Calculated properties

Formula, Space group, Case, Functional, Remark, Result
Cmcm SrSn(001) on I4/mmm Ba2PbO4(112), -, -, r2SCAN+rVV10, -, shortest distance across 2.06 Å; interface dipole -0.07 eV
Ti4CoBi2, I4/mcm, -, r2SCAN meta-GGA, -, formation energy -0.33 eV per atom
tetragonal Pd7InAs2Te2, I4/mmm, -, r2SCAN meta-GGA, -, states at the Fermi level per eV per atom of its element (Te 5p) 0.50
tetragonal BaMgPF, P4/nmm, free holes, HSE06 + SOC, -, Seebeck coefficient at 300 K (doping 1e+18 per cm³) 632 μV/K; Seebeck coefficient at 300 K (doping 1e+19 per cm³) 435 μV/K; Seebeck coefficient at 300 K (doping 1e+20 per cm³) 246 μV/K; Seebeck coefficient at 300 K (doping 1e+21 per cm³) 78 μV/K
monoclinic C8H14O12Sr2, P2_1/c, -, r2SCAN+rVV10, -, "rms displacement at 298 K (C, a) 0.103 Å; rms displacement at 298 K (C, b) 0.119 Å; rms displacement at 298 K (C, c) 0.099 Å; rms displacement at 298 K (O, a) 0.134 Å; rms displacement at 298 K (O, b) 0.149 Å; rms displacement at 298 K (O, c) 0.133 Å"
tetragonal YBiO2I2, P4mm, +2% biaxial strain in the (001) plane, DD-PBE0, -, theoretical band gap 2.74 eV
CdO, F-43m, -, PET-OMAD-S (machine-learned potential), -, mean lattice thermal conductivity at 300 K 13.04 W/(m K); mean lattice thermal conductivity at 300 K with a single isotope of each element 13.51 W/(m K)
hexagonal YRu2Ga3, P6/mmm, -, DFT-LDA, -, volume 16.3 Å³ per atom
tetragonal Co4Al, I4/m, -, r2SCAN + SOC, -, spin magnetisation 1.34 T
RbNaTeO4, P63, -, r2SCAN meta-GGA, -, hole mass (in the ab plane) 28 m_e; hole mass (along c) 4.9 m_e
Hf2TiSSe5, P3m1, -, rVV10, -, density of states within about 0.2 eV of the Fermi level 0.132 states/eV per atom; shear modulus (Hill average) 23.21 GPa; Young's modulus (Hill average) 57.52 GPa; elastic constant C11 112.9 GPa; elastic constant C12 24.96 GPa; elastic constant C13 12.55 GPa
orthorhombic CsUTiTe5, Pmma, -, DFT (PBEsol), -, magnetic moment 0.23 μB per atom
monoclinic Ba2TiS4, P2_1/m, "phosphorus substitutional on sulfur (P_S), site 2e at 0.63 0.25 0.95, in the growth that favours it most", r2SCAN+rVV10 with HSE06 band edges, -, formation energy with Fermi level at valence band top (charge +3) -0.86 eV; formation energy with Fermi level at valence band top (charge +2) 0.00 eV; formation energy with Fermi level at valence band top (charge +1) 0.43 eV; formation energy with Fermi level at valence band top (charge 0) 2.05 eV; formation energy with Fermi level at valence band top (charge -1) 3.47 eV
Hf2ZrPtAu2Al3, Amm2, -, r2SCAN meta-GGA, -, colour CIELAB (L*) 76; colour CIELAB (a*) 0.00; colour CIELAB (b*) 1; colour CIELAB (C*) 1
monoclinic Sc2Ti4Ga3N3, C2/c, -, r2SCAN meta-GGA, -, "electrons per atom (filled shells, Sc 3d) 1.7; band centre from the Fermi level (filled shells, Sc 3d) -2.71 eV; electrons per atom (filled shells, Ti 3d) 2.7; band centre from the Fermi level (filled shells, Ti 3d) -2.68 eV; electrons per atom (filled shells, Ga 4s) 1.1; band centre from the Fermi level (filled shells, Ga 4s) -6.80 eV"
tetragonal Sr2MgCu2, P4/mbm, -, r2SCAN meta-GGA, -, bulk modulus 32 GPa
"Pd dopant on the interfacial Co site of the CoSi2(001)/Si(001) contact, sevenfold interface structure", -, 0.84×10¹⁴ per cm², r2SCAN meta-GGA, the contact is strongly strained; an idealized interface; this method failed its lab check, segregation energy (from the interior of CoSi2) -0.60 eV
Tl5USe5, C2/m, -, r2SCAN+rVV10, -, magnetic moment 0.00 μB per atom
monoclinic N2S3O2, C2/c, -, r2SCAN+rVV10, -, distance to the next valence band 0.55 eV
BaLa2O4, Fd-3m, "La on Ba's site, in the growth that favours it most", r2SCAN with HSE06 band edges, further charges may be stable, formation energy with Fermi level at valence band top (charge +1) -3.54 eV
γ-manganese tetraphosphide, -, "hydrogen in an interstitial position (H_i), in the growth that favours it most", r2SCAN with HSE06 band edges, -, formation energy with Fermi level in mid gap 1.44 eV
monoclinic ordered In0.125Al0.875N, Cm, "vacant nitrogen site (Va_N), site 4b at 0.03 0.27 0.19", HSE06 hybrid DFT, further charges may be stable, emission width at 300 K (hole capture at charge 0) 0.56 eV
SiGe(100) contacted by Hf4CuSi4, -, -, r2SCAN meta-GGA, -, interface energy 0.00 J/m²
Nd3CuGeS7, P63, at 600 K, r2SCAN meta-GGA, -, cubic forces at classical thermal displacements percent of harmonic 24; four phonon percent of heat carrying phonons scattering 9; tunnelling percent of conductivity 16